DFT results

Hf₂ZrNi₄Sb₄ (I-42m) was studied in DFT (r2SCAN), where its rms displacement at 298 K (Hf, c) equals 0.062 Å, its rms displacement at 298 K (Hf, perpendicular to c) equals 0.062 Å, its rms displacement at 298 K (Zr, c) equals 0.065 Å, its rms displacement at 298 K (Zr, perpendicular to c) equals 0.062 Å, its rms displacement at 298 K (Ni, c) equals 0.070 Å and its rms displacement at 298 K (Ni, perpendicular to c) equals 0.070 Å.
A-type lanthanum sesquioxide was studied in DFT (r2SCAN), where its rms displacement at 298 K (La, c) equals 0.075 Å, its rms displacement at 298 K (La, perpendicular to c) equals 0.077 Å, its rms displacement at 298 K (O, c) equals 0.104 Å and its rms displacement at 298 K (O, perpendicular to c) equals 0.099 Å.
Within DFT (r2SCAN), GeIrSe (P2₁) is found to have a rms displacement at 298 K (Ge, a) of 0.064 Å, a rms displacement at 298 K (Ge, b) of 0.063 Å, a rms displacement at 298 K (Ge, c) of 0.064 Å, a rms displacement at 298 K (Ir, a) of 0.054 Å, a rms displacement at 298 K (Ir, b) of 0.053 Å and a rms displacement at 298 K (Ir, c) of 0.053 Å.
Within DFT (r2SCAN), NaSm₂IrO₆ (P2₁/c) is found to have a rms displacement at 298 K (Na, a) of 0.090 Å, a rms displacement at 298 K (Na, b) of 0.083 Å, a rms displacement at 298 K (Na, c) of 0.082 Å, a rms displacement at 298 K (Sm, a) of 0.082 Å, a rms displacement at 298 K (Sm, b) of 0.068 Å and a rms displacement at 298 K (Sm, c) of 0.080 Å.
Within DFT (r2SCAN), Ba₃InCl₃F₆ (P6₃/m) is found to have a rms displacement at 298 K (F, c) of 0.117 Å and a rms displacement at 298 K (F, perpendicular to c) of 0.119 Å.
Within r²SCAN+rVV10, YPaS₄ (C2/m) is found to have a rms displacement at 298 K (Y, a) of 0.148 Å, a rms displacement at 298 K (Y, b) of 0.085 Å, a rms displacement at 298 K (Y, c) of 0.088 Å, a rms displacement at 298 K (Pa, a) of 0.123 Å, a rms displacement at 298 K (Pa, b) of 0.071 Å and a rms displacement at 298 K (Pa, c) of 0.085 Å.
YbCuBi (P6₃mc) was studied in DFT (r2SCAN), where its rms displacement at 298 K (Yb, c) equals 0.098 Å, its rms displacement at 298 K (Yb, perpendicular to c) equals 0.107 Å, its rms displacement at 298 K (Cu, c) equals 0.188 Å, its rms displacement at 298 K (Cu, perpendicular to c) equals 0.107 Å, its rms displacement at 298 K (Bi, c) equals 0.098 Å and its rms displacement at 298 K (Bi, perpendicular to c) equals 0.087 Å.
strontium metaborate (P2₁/c) was studied in DFT (r2SCAN), where its rms displacement at 298 K (O, a) equals 0.074 Å, its rms displacement at 298 K (O, b) equals 0.069 Å and its rms displacement at 298 K (O, c) equals 0.068 Å.
Within DFT (r2SCAN), AgCrHfS₄ (Imma) is found to have a rms displacement at 298 K (Ag, a) of 0.123 Å, a rms displacement at 298 K (Ag, b) of 0.113 Å, a rms displacement at 298 K (Ag, c) of 0.125 Å, a rms displacement at 298 K (Cr, a) of 0.082 Å, a rms displacement at 298 K (Cr, b) of 0.087 Å and a rms displacement at 298 K (Cr, c) of 0.086 Å.
HfNb₂C₃ (P-3m1) was studied in DFT (r2SCAN), where its rms displacement at 298 K (Hf, c) equals 0.050 Å, its rms displacement at 298 K (Hf, perpendicular to c) equals 0.046 Å, its rms displacement at 298 K (Nb, c) equals 0.050 Å, its rms displacement at 298 K (Nb, perpendicular to c) equals 0.053 Å, its rms displacement at 298 K (C, c) equals 0.057 Å and its rms displacement at 298 K (C, perpendicular to c) equals 0.058 Å.
Within r²SCAN+U, cerium(III) oxychloride (P4/nmm) is found to have a rms displacement at 298 K (Ce, c) of 0.079 Å, a rms displacement at 298 K (Ce, perpendicular to c) of 0.072 Å, a rms displacement at 298 K (O, c) of 0.094 Å, a rms displacement at 298 K (O, perpendicular to c) of 0.078 Å, a rms displacement at 298 K (Cl, c) of 0.099 Å and a rms displacement at 298 K (Cl, perpendicular to c) of 0.113 Å.
Nd₃CuGeS₇ (P6₃) was studied in DFT (r2SCAN), where its rms displacement at 298 K (S, c) equals 0.092 Å and its rms displacement at 298 K (S, perpendicular to c) equals 0.087 Å.